Calculated properties

As₂BaPt₂ (I4/mmm) by AM05 → volume of the conventional unit cell (Z = 2) 211.6 Å³, volume per atom 21.16 Å³
GeO₄Si (F4̄3m) by DFT-PBEsol → volume of the unit cell 454.5 Å³, number of atoms in the cell 24
Si₃Sn (R3m) by DFT-PBE → unit-cell volume (hexagonal axes) 288.0 Å³, number of formula units Z 3
LiCuFe2Te4 (I-42m) by DFT (r2SCAN) → cell volume (Z = 2) 430.7 Å³, volume per atom 26.92 Å³
Co3Pd (Pmm2) by DFT (LDA) → cell volume (Z = 1) 44.88 Å³, volume per atom 11.22 Å³
MgAlBO4 (Pnma) by r2SCAN+rVV10 → unit cell volume 239.7 Å³, number of formula units Z 4
O₆PtRuSr₂ (C2/m) by DFT (r2SCAN) → cell volume 248.0 Å³, number of atoms in the cell 20, volume per atom 12.40 Å³
Ti (Im-3m) by DFT (r2SCAN) → cell volume V 35.76 Å³, number of atoms in the cell 2
Cs₂F₆RhTl (Fm3̄m) by r2SCAN+rVV10 → cell volume V (40 atoms) 765.6 Å³
AuCuSr₂ (Fm3̄m) by AM05 → volume of the unit cell 423.0 Å³, number of atoms in the cell 16
BiK₃Se₄ (Cmmm) by DFT-PBEsol → unit cell volume (16 atoms) 486.3 Å³, volume per atom 30.40 Å³
Cu₃GaZn₂ (P3m1) by DFT (r2SCAN) → volume of the conventional unit cell 994.5 Å³, number of atoms in the cell 78, volume per atom 12.75 Å³
MoNb₂Ru (C2/m) by PET-MAD-S 1.6 (machine-learned potential) → volume of the unit cell (8 atoms) 129.9 Å³
beta-NNbO by MACE-MPA-0 (machine-learned potential) → cell volume V (12 atoms) 133.7 Å³
Co₃Fe₂NiPd₂ (P1̄) by EAM (force field) → unit cell volume 97.86 Å³, number of atoms in the cell 8
Ga₇Sr (P4/mmm) by DFT (r2SCAN) → unit cell volume (Z = 1) 170.2 Å³
LaYCu2Si2 (P-3m1) by DFT-PBEsol → volume of the conventional unit cell (6 atoms) 115.6 Å³
Ac₂CeN₄U (P2/m) by DFT (r2SCAN) → volume of the conventional unit cell (Z = 1) 141.5 Å³
CuN₂Ti (P6₃/mmc) by DFT-PBEsol → unit cell volume (8 atoms) 75.34 Å³
HfO₈Ti₃ (Imm2) by GFN1-xTB (tight binding) → cell volume 474.4 Å³, number of atoms in the cell 48, volume per atom 9.882 Å³
HfS₄Ti (P3̄m1) by optB88-vdW → cell volume V 125.5 Å³, number of formula units Z 1
B33 PdZr by DFT (r2SCAN) → unit cell volume (Z = 4) 152.2 Å³
BiGaSn₂Y₂ (Amm2) by PET-OMAD-S (machine-learned potential) → cell volume 304.8 Å³, number of atoms in the cell 12, volume per atom 25.40 Å³
Ag₃Bi₂FrK₂ (R3̄m) by DFT-PBEsol → unit cell volume (hexagonal axes, Z = 3) 790.9 Å³, volume per atom 32.95 Å³